First-principles data

- TlAc(PO₄)₂ (R-3): DFT-r2SCAN volume 12.6 Å³ per atom
- GdY₂PtAu₂In₃ (Amm2): DFT-r2SCAN plasma frequency ωp 3.10 eV, vF,rms 4.31 ×10⁵ m/s, ρλ 23.9 ×10⁻¹⁶ Ω m², min. plasma freq. 2.39 eV, Drude plasma energy (maximum over directions) 4.18 eV, resistivity scaling figure of merit ρλ for the best axis 13.4 ×10⁻¹⁶ Ω m²
- La₄AsP₂S (Imma): r2SCAN+rVV10 B0 79 GPa
- Fe₃Al₂B₂ (Cmmm), no spin: DFT-r2SCAN volume 9.5 Å³ per atom
- LiGeP (P3m1): PET-MAD-S 1.6+D3(BJ) (machine-learned potential) E_f -0.36 eV per atom
- Cu2Fe3P6TeO24 (P1): DFT-HSE06 largest sphere-integrated Fe moment magnitude 4.08 μB, largest sphere-integrated Cu moment magnitude 0.45 μB
- MgRuSn₄ (I4/mcm): HSE06 + SOC intrinsic charge-carrier density (ni, 300 K) 5e+20 per cm³, intrinsic charge-carrier density (ni, 600 K) 5.6e+20 per cm³, intrinsic charge-carrier density (ni, 900 K) 6.4e+20 per cm³
- NpTa2N4 (Cmcm): DFT-r2SCAN magnetic moment per atom 0.00 μB/atom
- CeEuP2 (R-3m): r2SCAN+rVV10 real part of the relative permittivity at 633 nm 8.2, imaginary part of the relative permittivity at 633 nm 15
- Co₃(P₂O₇)₂ (P-1): r2SCAN+U energy above the hull (EAH) 87 meV/atom, mass density 3.30 g/cc
- (In₂O₃)₀.₃₇₃(SnO₂)₀.₄₁₈(Al₂O₃)₀.₁₁₉(ZnO)₀.₀₉ glass: r2SCAN+rVV10 (remark: a learned potential made the glass) dielectric constant (electronic part) 4.12, total static dielectric constant 15.4
- FrPbBi (Imm2): r2SCAN + SOC magnitude of the valence-band spin splitting 85 meV, spin-splitting parameter α of the valence band 0.67 eV Å, spin-splitting energy ΔE (CB) 130 meV